Calculated properties

DFT (PBEsol) run on Ge2SnSeTe2 [Immm] finished: unit cell volume (Z = 2) = 311.0 Å³, volume per atom = 25.92 Å³
hybrid DFT (HSE06) run on Ba2NaO6At [Fm-3m] finished: unit cell volume = 612.8 Å³, number of atoms in the cell = 40
r²SCAN+D3(BJ) run on Mg2Ga2S5 [P-3m1] finished: volume of the unit cell (9 atoms) = 177.9 Å³, volume per atom = 19.76 Å³
DFT-LDA run on V3TiC2 [P3m1] finished: conventional cell volume (Z = 1) = 64.80 Å³, volume per atom = 10.80 Å³
DFT (r2SCAN) run on La3Pd2CuIn3 [P-62m] finished: unit-cell volume = 214.9 Å³, number of atoms in the cell = 9, volume per atom = 23.88 Å³
DFT (PBEsol) run on CoSi [Pnma] finished: unit cell volume (Z = 4) = 90.16 Å³
DFT (PBEsol) run on Ga2Al2PSb2As [C2] finished: unit-cell volume = 398.0 Å³, number of formula units Z = 2, volume per atom = 24.88 Å³
DFT (r2SCAN) run on InCsF4 [P4/mmm] finished: cell volume (6 atoms) = 118.2 Å³, volume per atom = 19.70 Å³
r²SCAN+D4 run on C4H8PO4N3 [P1] finished: unit cell volume = 186.6 Å³, number of atoms in the cell = 20
DFT (PBE) run on AlYO3 [R32] finished: unit cell volume (hexagonal axes) = 349.1 Å³, number of formula units Z = 6
hybrid DFT (HSE06) run on antifluorite K2O finished: volume of the conventional unit cell = 261.1 Å³, number of formula units Z = 4
DFT (r2SCAN) run on RuTi2Si [Fm-3m] finished: unit cell volume = 233.0 Å³, number of formula units Z = 4
hybrid DFT (HSE06) run on CaNb3O6 [Immm] finished: cell volume V (Z = 4) = 483.2 Å³, volume per atom = 12.08 Å³
r²SCAN+rVV10 run on C8H12N2O6 [P21/c] finished: volume of the unit cell (56 atoms) = 503.4 Å³, volume per atom = 8.990 Å³
DFT (PBE) run on InBa2BSe5 [Pmc21] finished: cell volume (Z = 2) = 550.3 Å³
DFT (r2SCAN) run on GdIn3 [Pm-3m] finished: unit cell volume = 99.36 Å³, number of formula units Z = 1
DFT (PBEsol) run on Al2Cu3Ni [Cmmm] finished: unit cell volume = 144.3 Å³, number of atoms in the cell = 12, volume per atom = 12.02 Å³
hybrid DFT (HSE06) run on PbCd3SeTe3 [P3m1] finished: unit cell volume (8 atoms) = 290.0 Å³
rev-vdW-DF2 run on Ge2SnF8 [C2/m] finished: unit-cell volume = 340.9 Å³, number of formula units Z = 2
DFT-LDA run on SiPd [I-4m2] finished: volume of the conventional unit cell = 59.52 Å³, number of formula units Z = 2, volume per atom = 14.88 Å³
DFT (PBEsol) run on Zn3MgSeSTe2 [Cm] finished: volume of the unit cell = 403.3 Å³, number of formula units Z = 2, volume per atom = 25.20 Å³
PBE+U run on Al8Cr4Eu [I4/mmm] finished: unit cell volume (Z = 2) = 413.7 Å³, volume per atom = 15.91 Å³
DFT (r2SCAN) run on AgRhF6 [P-1] finished: cell volume V = 108.2 Å³, number of formula units Z = 1, volume per atom = 13.53 Å³
r²SCAN+SOC run on Ta2WSi2 [P4/mbm] finished: cell volume V (10 atoms) = 151.3 Å³